Computed values

Crystal, Symmetry, Theory, Result
Zr5Ti2In5, C2/m, DFT (r2SCAN), unit cell volume (Z = 2) 517.0 Å³
CeAg2Ge2, I4/mmm, DFT (r2SCAN), volume of the unit cell (Z = 2) 205.0 Å³
Pd2CuZn, Cmmm, DFT (PBEsol), cell volume 106.2 Å³; number of atoms in the cell 8
Ta4FeCo, I422, DFT (r2SCAN), cell volume 186.8 Å³; number of atoms in the cell 12